Simulation summary

## Ag4ZnCdGe2Se6Te2 (space group Pm)
PET-OMAD-S (machine-learned potential) results
volume of the unit cell: 421.2 Å³
number of atoms in the cell: 16

## Cs2AgF4 (space group I4/mmm)
SevenNet-l3i5 (machine-learned potential) results
unit cell volume (Z = 2): 309.4 Å³

## TaIr2Cu (space group I4/mmm)
GGA-PBEsol results
volume of the unit cell: 114.1 Å³
number of atoms in the cell: 8

## HfGe3O8 (space group Pm)
GGA-PBEsol results
cell volume V: 165.0 Å³
number of formula units Z: 1

## Si2C3 (space group C2/m)
Tersoff (force field) results
remark: doubtful: it relaxed to a cell whose proportions differ from the given one's by over 8%
unit cell volume: 191.1 Å³
number of formula units Z: 4

## Ni2RhCo (space group Fm-3m)
SevenNet-0 (machine-learned potential) results
unit-cell volume: 189.4 Å³
number of formula units Z: 4

## B1 sodium bromide
PBEsol+D3(BJ) results
volume of the conventional unit cell (8 atoms): 196.4 Å³
volume per atom: 24.55 Å³

## VNbRh6 (space group P4/mmm)
PET-MAD-S 1.6 (machine-learned potential) results
unit cell volume: 111.6 Å³
number of formula units Z: 1

## SrHgGeSe4 (space group Ama2)
r²SCAN+D3(BJ) results
volume of the conventional unit cell: 779.6 Å³
number of atoms in the cell: 28

## Si2GeSn (space group P2/m)
GGA-PBEsol results
unit cell volume: 191.9 Å³
number of formula units Z: 2

## BiCdO2I (space group I4mm)
rev-vdW-DF2 results
volume of the unit cell: 207.5 Å³
number of atoms in the cell: 10

## ScAu2 (space group I4/mmm)
r²SCAN results
unit cell volume: 109.9 Å³
number of formula units Z: 2

## Sc4Ir (space group P-1)
r²SCAN+rVV10 results
unit-cell volume: 107.0 Å³
number of formula units Z: 1

## TaRu5 (space group Cmmm)
r²SCAN+rVV10 results
cell volume V (12 atoms): 169.7 Å³

## GaAl2Sb3 (space group P3m1)
PBEsol+D3(BJ) results
volume of the conventional unit cell (6 atoms): 168.2 Å³
volume per atom: 28.04 Å³

## ScSbSe2Te (space group R3m)
MACE-MPA-0+D3(BJ) (machine-learned potential) results
unit cell volume (hexagonal axes): 393.6 Å³
number of formula units Z: 3

## Ru11Mo (space group Pmm2)
MS2 results
unit cell volume: 160.7 Å³
number of formula units Z: 1

## Na2TeO3 (space group P21/c)
r²SCAN+rVV10 results
cell volume V (24 atoms): 342.0 Å³

## Ba2TiVO6 (space group P4/mmm)
WC results
conventional cell volume (10 atoms): 123.3 Å³

## KVO3·H2O (space group Pna21)
r²SCAN results
volume of the unit cell: 398.7 Å³
number of atoms in the cell: 32
volume per atom: 12.46 Å³

## Ta4Nb4Pb (space group Imm2)
SevenNet-0 (machine-learned potential) results
unit cell volume: 338.2 Å³
number of formula units Z: 2

## Co5Ge2 (space group P63cm)
r²SCAN results
volume of the unit cell (Z = 6): 489.7 Å³

## RaVSe3 (space group Cmc21)
r²SCAN+rVV10 results
unit cell volume: 520.2 Å³
number of formula units Z: 4
volume per atom: 26.01 Å³

## TlHgVO5 (space group C2/c)
r²SCAN results
cell volume V: 473.6 Å³
number of formula units Z: 4